DFT results

Compound; Symmetry; Method; Remark; Result
Rb2CuSbCl6; Fm-3m, No. 225; r2SCAN+rVV10; -; unit cell volume (Z = 4) 1066 Å³
TlBiO2; P21/m, No. 11; r2SCAN+rVV10; -; "conventional cell volume 164.9 Å³; number of formula units Z 2; volume per atom 20.61 Å³"
HfWO5; I4mm, No. 107; CHGNet 0.3.0 (machine-learned potential); -; "volume of the conventional unit cell 273.0 Å³; number of atoms in the cell 14"
MgIn2P2; P63/mmc; DFT (PBEsol); -; volume of the unit cell (10 atoms) 224.3 Å³
Na3Mn2SbO6; C2/m, No. 12; PBE+U; -; "unit cell volume (24 atoms) 293.0 Å³; volume per atom 12.21 Å³"
ZrWO2N2; P21, No. 4; r2SCAN meta-GGA; -; unit-cell volume (Z = 2) 131.3 Å³
Ti2CN; R-3m, No. 166; r2SCAN meta-GGA; -; "unit-cell volume (hexagonal axes, Z = 3) 117.5 Å³; volume per atom 9.795 Å³"
AgAl; Pm-3m; r2SCAN+rVV10; -; "unit cell volume 32.41 Å³; number of formula units Z 1; volume per atom 16.21 Å³"
TiCuGa; P-62m, No. 189; PET-OMat-S (machine-learned potential); -; "unit cell volume (Z = 3) 132.9 Å³; volume per atom 14.77 Å³"
AuAg; Pmmn; DFT (PBEsol); -; "volume of the unit cell 67.12 Å³; number of atoms in the cell 4"
Zr6OsBi2; I4/mmm, No. 139; r2SCAN meta-GGA; -; "unit cell volume 425.5 Å³; number of atoms in the cell 18"
Ca2CrRuO6; P21/m, No. 11; r2SCAN meta-GGA; -; cell volume V (20 atoms) 220.0 Å³
Na2TiF6; P-31m, No. 162; PET-MAD-S 1.6 (machine-learned potential); -; "cell volume 114.1 Å³; number of atoms in the cell 9; volume per atom 12.68 Å³"
Ag2HfTiO5; P-1; r2SCAN meta-GGA; -; "volume of the conventional unit cell (18 atoms) 251.5 Å³; volume per atom 13.97 Å³"
MnFe2S4; C2, No. 5; r2SCAN meta-GGA; -; unit cell volume (14 atoms) 316.0 Å³
Ti2In3; P4/m, No. 83; DFT (PBEsol); -; volume of the conventional unit cell (10 atoms) 192.4 Å³
Ta6NbC7; R-3m, No. 166; MACE-MPA-0 (machine-learned potential); -; "cell volume V (hexagonal axes) 470.8 Å³; number of atoms in the cell 42"
HfMoO5; C2/c, No. 15; DFT (PBEsol); doubtful: it relaxed to a cell whose proportions differ from the given one's by over 8%; "unit-cell volume 476.8 Å³; number of formula units Z 4"
ScPt2In; Cmcm; WC; -; "unit cell volume 277.8 Å³; number of atoms in the cell 16; volume per atom 17.36 Å³"
1:2 ordered perovskite Ba3MgNb2O9; -; PET-OMat-S (machine-learned potential); -; "volume of the conventional unit cell (15 atoms) 214.0 Å³; volume per atom 14.27 Å³"
HfTiAg; P4/nmm, No. 129; r2SCAN+SOC; -; "unit-cell volume (6 atoms) 112.2 Å³; volume per atom 18.71 Å³"
Y4Pt4Sn3Ge; P-43m, No. 215; r2SCAN meta-GGA; -; "cell volume V 283.7 Å³; number of formula units Z 1; volume per atom 23.64 Å³"
GeSi4C; Imm2; DFT (PBEsol); -; "volume of the conventional unit cell 202.8 Å³; number of formula units Z 2"
VTiTaO6; P42nm, No. 102; r2SCAN meta-GGA; -; "volume of the unit cell 194.7 Å³; number of atoms in the cell 18; volume per atom 10.82 Å³"
Mo4AlSe8; F-43m, No. 216; DFT (PBEsol); -; conventional cell volume (52 atoms) 1048 Å³
MnAlSi; C2/c, No. 15; r2SCAN+rVV10; -; unit cell volume (12 atoms) 146.4 Å³
Na2ZnGe2S6; Cc, No. 9; RPBE; it relaxed far from the starting structure; "conventional cell volume 1151 Å³; number of formula units Z 4"
AlBN2; Pmmn, No. 59; rev-vdW-DF2; -; unit-cell volume (Z = 2) 75.88 Å³
Y3InN; Pm-3m; r2SCAN meta-GGA; -; "volume of the conventional unit cell (5 atoms) 111.2 Å³; volume per atom 22.25 Å³"
ScAu2Zn; Fm-3m, No. 225; r2SCAN meta-GGA; -; "volume of the unit cell 277.9 Å³; number of formula units Z 4"
Nb4TiC5; R-3m, No. 166; DFT (PBEsol); -; "unit-cell volume (hexagonal axes) 324.1 Å³; number of atoms in the cell 30; volume per atom 10.80 Å³"
Mg3CdO4; P4/nmm, No. 129; r2SCAN meta-GGA; -; "unit cell volume (16 atoms) 168.3 Å³; volume per atom 10.52 Å³"